DFT results

| compound | space group | case | functional | remark | result | experiment |
|---|---|---|---|---|---|---|
| LuHI2 | P63/mmc | - | HSE06+D3 | doubtful: the cell may not be fully relaxed | c 15.77 Å; D_calc 6.826 g/cm3 | - |
| As2GaIn | R-3m | -0.75% (11-20) biaxial strain | DFT-r2SCAN | - | c 18.95 Å; D_calc 6.686 g/cm3; average nearest-neighbor distance 2.693 Å; distance from arsenic to the closest atom in its first coordination shell 2.650 Å; longest As bond length in the first coordination shell 2.833 Å; strain component in the direction normal to (11-20) 0.793 % | - |
| Bi2GeTe4 | R-3m | -1.2% axial strain in the [1-100] direction | r²SCAN+rVV10 | - | c 42.18 Å; D_calc 7.338 g/cm3; average nearest-neighbor distance 3.016 Å; distance from tellurium to the closest atom in its first coordination shell 2.984 Å; longest Te bond length in the first coordination shell 3.257 Å; mean transverse strain ε_trans 0.388 % | unstrained Bi2GeTe4 (trigonal, R-3m): c = 41.27 Å, density 7.512 g/cm³ (X-ray density) |